Within DFT (PBEsol), rhombohedral potassium niobium oxide (remark: doubtful) is found to have a lattice thermal conductivity κ_L along c at 300 K of 8.091 W m-1 K-1. As measured, KNbO3 (orthorhombic, Amm2) has a thermal conductivity of 4 W/(m K).